Compound	Space group	Functional	Remark	Formation energy [eV/atom]
SrNF	C2/m	r2SCAN	-	-2.4
hexagonal AlTiZn	P6_3/mmc	HSE06	-	-0.3
MgRhGa	P-6m2	r2SCAN	-	-0.5
tetragonal Rh6ScZr	P4/mmm	optB86b-vdW	doubtful: it includes the strain energy of another functional's geometry	-0.7
tetragonal Ag4GeSb3Sr2	P-4m2	r2SCAN+rVV10	-	-0.5
Ra2PtPuO6	Fm-3m	r2SCAN	-	-2.5
orthorhombic Cr5Fe	Cmmm	r2SCAN	doubtful	0.1
hexagonal AuMgPd	P6_3/mmc	r2SCAN	-	-0.5
rhombohedral B2OY2	R-3m	r2SCAN	-	-1.7
orthorhombic Br6NaO2Os2	Immm	r2SCAN+rVV10	-	-0.8
monoclinic O8TeTlV2	C2/m	r2SCAN	-	-1.9
hexagonal ordered Ti2Ga0.5Al0.5N	P-6m2	r2SCAN	-	-1.3
monoclinic BBaCuS3	C2/m	r2SCAN	-	-1.1
monoclinic Ag2Ba3Ga2	C2/m	r2SCAN	-	-0.3
orthorhombic B4GdMn	Pbam	r2SCAN	-	-0.6
orthorhombic Co3Cu	Pmmn	r2SCAN	doubtful: it includes the strain energy of another functional's geometry	0.1